Simulation summary

- Y2AlF9 (P-3m1), free holes: HSE06 with spin–orbit coupling S at carrier concentration 1e+18 cm⁻³ and T = 900 K 890 μV/K, S at carrier concentration 1e+19 cm⁻³ and T = 900 K 691 μV/K, S at carrier concentration 1e+20 cm⁻³ and T = 900 K 493 μV/K, S at carrier concentration 1e+21 cm⁻³ and T = 900 K 294 μV/K